## Sr2CaAl7 in P-4m2, tetragonal
PBEsol results
unit cell volume (Z = 1): 240.0 Å³

## TiWAl2 in Pmmm, orthorhombic
PBEsol results
cell volume V: 61.15 Å³
number of formula units Z: 1
volume per atom: 15.29 Å³